First-principles data

We ran DFT-r2SCAN on Pd14BiSb (P4/mmm) and found that its conventional cell volume is 252.3 Å³ and its number of formula units Z is 1. When Cu$_2$As (Fm$\bar{3}$m) is calculated with DFT (LDA), the unit cell volume (Z = 4) is 172.7 Å³ and the volume per atom is 14.39 Å³. We ran DFT-r2SCAN on TaWRu3Co3 (P4mm) and found that its unit cell volume (Z = 1) is 103.6 Å³. We ran DFT-r2SCAN on Au2AgZn (P4/mmm) and found that its volume of the unit cell (Z = 1) is 66.06 Å³. When PbSnTe$_2$ (P4/mmm) is calculated with MS-PBEl, the unit cell volume (Z = 1) is 132.7 Å³. When PdPt$_5$ (P$\bar{6}$m2) is calculated with AM05, the unit cell volume (6 atoms) is 89.46 Å³. We ran PET-OMat-S (machine-learned potential) on RuAg$_2$ (Fm$\bar{3}$m) and found that its unit cell volume (12 atoms) is 242.2 Å³. When ScAu$_3$ (P6$_3$/mmc) is calculated with DFT (LDA), the unit cell volume (Z = 2) is 137.1 Å³. When SrRhP (P6$_3$/mmc) is calculated with DFT-PBEsol, the unit cell volume is 125.5 Å³, the number of formula units Z is 2 and the volume per atom is 20.92 Å³. When TiGeTe (Immm) is calculated with r2SCAN+rVV10, the volume of the unit cell is 241.4 Å³ and the number of atoms in the cell is 12. When CaCu$_2$P (I$\bar{4}$m2) is calculated with rev-vdW-DF2, the cell volume V is 145.4 Å³ and the number of formula units Z is 2. When Ti$_3$NiSi$_4$ (Pmm2) is calculated with DFT-PBE, the cell volume (8 atoms) is 114.5 Å³. We ran DFT-PBE on LiFeC$_2$O$_6$ (R32) and found that its unit-cell volume (hexagonal axes) is 301.9 Å³ and its number of formula units Z is 3. When Ag$_2$SiS$_3$ (Cmc2$_1$) is calculated with DFT-r2SCAN, the unit cell volume (Z = 4) is 511.5 Å³ and the volume per atom is 21.31 Å³. We ran DFT-r2SCAN on Pd2MnPb (Fm-3m) and found that its unit-cell volume is 276.5 Å³, its number of atoms in the cell is 16 and its volume per atom is 17.28 Å³. When Lu$_2$InGa$_3$O$_9$ (P6$_3$cm) is calculated with DFT-r2SCAN, the volume of the unit cell (Z = 2) is 351.3 Å³.